Calculated properties

Ba7O2H7Cl3 [R3m] / r2SCAN+rVV10 / volume of the unit cell (hexagonal axes): 1300 Å³ / number of formula units Z: 3 / volume per atom: 22.81 Å³